ordered Ga$_{0.75}$Al$_{0.25}$As$_{0.25}$Sb$_{0.75}$ (P3m1, No. 156) was studied in PET-OMAD-S (machine-learned potential), where its volume equals 27.2 Å³/atom. Within r²SCAN+U, VSiO(PO4)2 (P4/ncc) is found to have a rms displacement along one axis at 0 K (V) of 0.039 Å, a rms displacement along one axis at 0 K (Si) of 0.042 Å, a rms displacement along one axis at 0 K (P) of 0.040 Å and a rms displacement along one axis at 0 K (O) of 0.060 Å. Within RPA+ on r²SCAN's orbitals, zirconium hopping between interstitial positions in zinc-blende boron nitride (q = +4) (remark: In r2SCAN a form with the displaced host atom further from the guest, or the host further rearranged, lies up to 0.6 eV below the lowest compact form; this method missed its lab check) is found to have a migration barrier (in all three dimensions) of 3.81 eV. Within PET-MAD-S 1.6 (machine-learned potential), α-cristobalite germanium(IV) oxide is found to have a lowest optical phonon at the zone centre (negative if imaginary) of 70.02 cm⁻¹. Cs$_2$La$_2$Ti$_3$O$_{10}$ (Fmm2, No. 42) was studied in r²SCAN shifted to the HSE06 gap, where its refractive index at long wavelengths equals 2.11, its electronic permittivity equals 4.45, its refractive index at 589 nm equals 2.17, its birefringence at long wavelengths equals 0.050, its birefringence at 589 nm equals 0.050 and its Abbe number equals 27. Within r²SCAN, BaRh$_2$Sn (Pmmn, No. 59) is found to have a field gradient Vzz (Ba) of -11.8 ×10²¹ V/m², a field gradient's asymmetry (Ba) of 0.44, a quadrupole coupling size (Ba) of 67.3 MHz, a highest NQR line (Ba) of 34.7 MHz, a field gradient Vzz (Rh) of 3.83 ×10²¹ V/m² and a field gradient's asymmetry (Rh) of 0.53. Within r²SCAN, ZrIn$_3$ (I4/mmm, No. 139) is found to have a plasma energy (a) of 4.6 eV and a plasma energy (c) of 4.2 eV. TiPdZn (P$\bar{3}$m1, No. 164) was studied in r²SCAN, where its shear modulus equals 43.0 GPa, its Young's modulus equals 118 GPa, its Poisson ratio equals 0.37, its density equals 8.07 g/cm³, its hydrostatic bulk modulus equals 148 GPa and its universal anisotropy index equals 1.8. La$_2$CoSb$_4$ (P$\bar{4}$m2, No. 115) (double counting: fixed, kelvin: 600) was studied in PBEsol+DMFT at 600 K with a fixed double counting, where its magnetic ions' share of the states at the poorer edge of the gap by DMFT, taken as 0 if there is no gap or a wide band sets it equals 0.00 %. PuReB2 (Pnma) was studied in r²SCAN, where its states at the Fermi level equals 0.75 per eV per atom. NbPdPt$_2$ (Pmmn, No. 59) was studied in r²SCAN, where its states at the Fermi level per eV per atom of its element (Nb 4d) equals 0.64, its states at the Fermi level per eV per atom of its element (Pd 4d) equals 0.29 and its states at the Fermi level per eV per atom of its element (Pt 5d) equals 0.25. Within PBEsol+DMFT, CrBi$_3$Se$_6$S$_2$ (C2/m, No. 12) (with the lattice vectors of CrSb$_3$Se$_6$S$_2$) is found to have a calculated band gap of 0.00 eV. Within HSEsol, Cu$_2$TlAlSe$_2$S$_2$ (P1, No. 1) is found to have a volume of 21.3 Å³/atom. trigonal BaMg$_2$P$_2$ (0001) on a tetragonal CuGaS$_2$ (110) substrate was studied in r²SCAN+rVV10, where its work of separation equals 0.925 J/m², its shortest distance across equals 2.28 Å and its interface dipole equals -1.79 eV. Within r²SCAN+rVV10, SrMg$_2$Sb$_2$ (P$\bar{3}$m1, No. 164) (remark: without LO-TO splitting) is found to have a top optical phonon of 246 cm-1. YCu2GaAl (P4/nmm) was studied in r²SCAN, where its colour CIELAB (L*) equals 75, its colour CIELAB (a*) equals 15, its colour CIELAB (b*) equals 3 and its colour CIELAB (C*) equals 16.